garnet-type Co$_{3}$Al$_{2}$Si$_{3}$O$_{12}$ was studied in HSEsol, where its cell volume (Z = 8) equals 1464 Å³.

CaAuAg (space group Imma) was studied in GGA-PBEsol, where its cell volume (12 atoms) equals 250.0 Å³.

Within r2SCAN meta-GGA, Hf6C5N (space group C2/m) is found to have a conventional cell volume of 296.4 Å³ and a number of formula units Z of 2.

Within rev-vdW-DF2, HfZr$_{2}$MoTe$_{8}$ (space group C2/m) is found to have a unit cell volume of 675.9 Å³ and a number of atoms in the cell of 24.

K2Si4O9 (space group C2/m) was studied in r2SCAN meta-GGA, where its unit cell volume (60 atoms) equals 933.0 Å³ and its volume per atom equals 15.55 Å³.

K2NiF4-type Sr$_{2}$CrO$_{4}$ was studied in r2SCAN meta-GGA, where its unit cell volume equals 179.9 Å³ and its number of atoms in the cell equals 14.

Within r2SCAN meta-GGA, LiRhGe (space group Pnma) is found to have a volume of the unit cell (12 atoms) of 187.4 Å³ and a volume per atom of 15.62 Å³.

Ta12MoO33 (space group C2) was studied in r²SCAN+rVV10, where its cell volume V (92 atoms) equals 1262 Å³.

Within DFT-LDA, ZrPtGa (space group P6$_{3}$/mmc) is found to have a cell volume of 98.74 Å³ and a number of atoms in the cell of 6.

Within r2SCAN meta-GGA, La$_{2}$Pd$_{12}$As$_{7}$ (space group P-3) is found to have a unit-cell volume of 365.4 Å³ and a number of atoms in the cell of 21.

Within MACE-MPA-0 (machine-learned potential), Fe$_{5}$CoNi$_{2}$ (space group Cmm2) is found to have a unit cell volume (16 atoms) of 186.1 Å³.

Within MACE-MPA-0 (machine-learned potential), RuH$_{3}$ (space group Pm-3m) is found to have a cell volume V (Z = 1) of 22.81 Å³.

kesterite copper cadmium tin selenide (space group I-4) was studied in r2SCAN meta-GGA, where its unit cell volume (16 atoms) equals 393.4 Å³ and its volume per atom equals 24.59 Å³.

AgCu$_{3}$I$_{4}$ (space group I-42m) was studied in r2SCAN meta-GGA, where its unit cell volume (16 atoms) equals 466.9 Å³.

Within r2SCAN meta-GGA, HfIrCu (space group Pnma) is found to have a volume of the unit cell of 193.8 Å³ and a number of atoms in the cell of 12.

Within r²SCAN+rVV10, KEuZnTe$_{3}$ (space group Cmcm) is found to have a volume of the unit cell (Z = 4) of 804.2 Å³ and a volume per atom of 33.51 Å³.

RaCd$_{2}$P$_{2}$ (space group P-3m1) was studied in SCAN, where its cell volume (5 atoms) equals 132.7 Å³.

TiMo (space group Cmmm) was studied in DFT-LDA, where its unit cell volume equals 60.31 Å³ and its number of formula units Z equals 2.

Within GGA-PBEsol, Ti$_{5}$BSb$_{3}$ (space group P6$_{3}$/mcm) is found to have a volume of the unit cell (Z = 2) of 293.9 Å³ and a volume per atom of 16.33 Å³.

Cu2SnSiP4 (space group I-4) was studied in MACE-MPA-0 (machine-learned potential), where its conventional cell volume equals 319.6 Å³ and its number of atoms in the cell equals 16.

Within r2SCAN meta-GGA, CuAu$_{2}$Sn$_{4}$ (space group R-3m) is found to have a cell volume (hexagonal axes) of 476.3 Å³ and a number of formula units Z of 3.

calcium zirconium sulfide (CaZrS$_{3}$) (space group R-3) was studied in r2SCAN meta-GGA, where its unit-cell volume (hexagonal axes, Z = 6) equals 719.1 Å³ and its volume per atom equals 23.97 Å³.

tetragonal lead(II) titanate (space group P4mm) was studied in GGA-PBE, where its volume of the conventional unit cell equals 70.40 Å³, its number of atoms in the cell equals 5 and its volume per atom equals 14.08 Å³.

Ga (space group R-3m) was studied in PET-MAD-S 1.6 (machine-learned potential), where its cell volume V (hexagonal axes) equals 772.7 Å³ and its number of atoms in the cell equals 36.